DFT results

r2SCAN+rVV10 gives Ag5PtCl12 in P-1, #2 a density-of-states mass of conduction electrons of 7.7 mₑ, an effective DOS Nc (T = 300 K) of 5.4e+20 per cm³, a ΔE to next CB (same spin) of 0.00 eV, an energy offset to the CBM of the other spin channel of 1.49 eV, a hole effective mass mp* of 2.5 mₑ and a hole DOS mass mdh of 3.2 mₑ.
r2SCAN+rVV10 predicts that Cs2LiLuAs2 in Ibam, #72 has a density-of-states mass of conduction electrons of 0.60 mₑ, an effective DOS Nc (T = 300 K) of 1.2e+19 per cm³, an energy difference between the first and second conduction bands of 0.43 eV, a hole effective mass mp* of 0.97 mₑ, a hole DOS mass mdh of 1.8 mₑ and an effective DOS Nv (T = 300 K) of 6.2e+19 per cm³.
r2SCAN+rVV10 predicts that C4H10INO in P21/c, #14 has a density-of-states mass of conduction electrons of 1.1 mₑ, an effective DOS Nc (T = 300 K) of 2.8e+19 per cm³, an energy difference between the first and second conduction bands of 0.33 eV, a hole effective mass mp* of 16 mₑ, a hole DOS mass mdh of 9.6 mₑ and an effective DOS Nv (T = 300 K) of 7.4e+20 per cm³.
r2SCAN+rVV10 predicts that K4GaCl5 in I4/m, #87 has a density-of-states mass of conduction electrons of 6.2 mₑ, an effective DOS Nc (T = 300 K) of 3.9e+20 per cm³, an energy difference between the first and second conduction bands of 0.53 eV, a hole effective mass mp* of 1.2 mₑ, a hole DOS mass mdh of 4.9 mₑ and an effective DOS Nv (T = 300 K) of 2.8e+20 per cm³.
r2SCAN+U predicts that CrNbO4 (chromium orthoniobate) in Pbcn, #60 has a density-of-states mass of conduction electrons of 3.2 mₑ, an effective DOS Nc (T = 300 K) of 1.5e+20 per cm³, a ΔE to next CB (same spin) of 0.14 eV, a hole effective mass mp* of 6.7 mₑ, a hole DOS mass mdh of 11 mₑ and an effective DOS Nv (T = 300 K) of 8.6e+20 per cm³.
DFT-r2SCAN gives Hf2CoRhSb2 in Pm, #6 a density-of-states mass of conduction electrons of 1.6 mₑ, an effective DOS Nc (T = 300 K) of 5.1e+19 per cm³, an energy difference between the first and second conduction bands of 0.15 eV, a hole effective mass mp* of 0.78 mₑ, a hole DOS mass mdh of 1.3 mₑ and an effective DOS Nv (T = 300 K) of 3.6e+19 per cm³.
r2SCAN+rVV10 gives C17H17ClN2O2 in Pc a density-of-states mass of conduction electrons of 15 mₑ, an effective DOS Nc (T = 300 K) of 1.4e+21 per cm³, an energy difference between the first and second conduction bands of 0.00 eV, a hole effective mass mp* of 37 mₑ, a hole DOS mass mdh of 11 mₑ and an effective DOS Nv (T = 300 K) of 9.6e+20 per cm³.
DFT-r2SCAN gives LiNpBe2H8 in P-3m1, #164 a density-of-states mass of conduction electrons of 0.98 mₑ, an effective DOS Nc (T = 300 K) of 2.4e+19 per cm³, a ΔE to next CB (same spin) of 0.00 eV, an energy offset to the CBM of the other spin channel of 0.65 eV, a hole effective mass mp* of 39 mₑ and a hole DOS mass mdh of 24 mₑ.
r2SCAN+U gives Rb2NaTiF6 in Immm, #71 a density-of-states mass of conduction electrons of 17 mₑ, an effective DOS Nc (T = 300 K) of 1.8e+21 per cm³, a ΔE to next CB (same spin) of 0.00 eV, an energy offset to the CBM of the other spin channel of 0.62 eV, a hole effective mass mp* of 35 mₑ and a hole DOS mass mdh of 11 mₑ.
r2SCAN+rVV10 gives Na2Ni(CN)4·3H2O in P-1 a density-of-states mass of conduction electrons of 2.5 mₑ, an effective DOS Nc (T = 300 K) of 1e+20 per cm³, an energy difference between the first and second conduction bands of 0.23 eV, a hole effective mass mp* of 4.0 mₑ, a hole DOS mass mdh of 6.4 mₑ and an effective DOS Nv (T = 300 K) of 4.1e+20 per cm³.
r2SCAN+rVV10 predicts that C12H8CoN8 in P-1, #2 has a density-of-states mass of conduction electrons of 14 mₑ, an effective DOS Nc (T = 300 K) of 1.2e+21 per cm³, a ΔE to next CB (same spin) of 0.00 eV, a hole DOS mass mdh of 12 mₑ, an effective DOS Nv (T = 300 K) of 1.1e+21 per cm³ and an energy separation to the next valence band of the same spin of 0.07 eV.
r2SCAN+U gives Ti8O13 in R-3, #148 a density-of-states mass of conduction electrons of 17 mₑ, an effective DOS Nc (T = 300 K) of 1.7e+21 per cm³, a ΔE to next CB (same spin) of 0.00 eV, a hole effective mass mp* of 41 mₑ, a hole DOS mass mdh of 20 mₑ and an effective DOS Nv (T = 300 K) of 2.2e+21 per cm³.
r2SCAN+rVV10 predicts that P2Te2S9 in Cc, #9 has a density-of-states mass of conduction electrons of 3.4 mₑ, an effective DOS Nc (T = 300 K) of 1.5e+20 per cm³, an energy difference between the first and second conduction bands of 0.03 eV, a hole effective mass mp* of 2.6 mₑ, a hole DOS mass mdh of 4.7 mₑ and an effective DOS Nv (T = 300 K) of 2.6e+20 per cm³.
r2SCAN+rVV10 gives K2PdBr5 in I4mm, #107 a density-of-states mass of conduction electrons of 0.93 mₑ, an effective DOS Nc (T = 300 K) of 2.3e+19 per cm³, a ΔE to next CB (same spin) of 0.88 eV, a hole effective mass mp* of 1.3 mₑ, a hole DOS mass mdh of 2.0 mₑ and an effective DOS Nv (T = 300 K) of 6.9e+19 per cm³.
DFT-r2SCAN gives Rb2Ca(CO3)2 in R-3m, #166 a density-of-states mass of conduction electrons of 0.94 mₑ, an effective DOS Nc (T = 300 K) of 2.3e+19 per cm³, an energy difference between the first and second conduction bands of 0.02 eV, a hole effective mass mp* of 2.9 mₑ, a hole DOS mass mdh of 3.8 mₑ and an effective DOS Nv (T = 300 K) of 1.9e+20 per cm³.
r2SCAN+rVV10 gives Cs2Ge3Br8 in C2/m, #12 a density-of-states mass of conduction electrons of 0.84 mₑ, an effective DOS Nc (T = 300 K) of 1.9e+19 per cm³, an energy difference between the first and second conduction bands of 0.73 eV, a hole effective mass mp* of 5.3 mₑ, a hole DOS mass mdh of 10 mₑ and an effective DOS Nv (T = 300 K) of 8.3e+20 per cm³.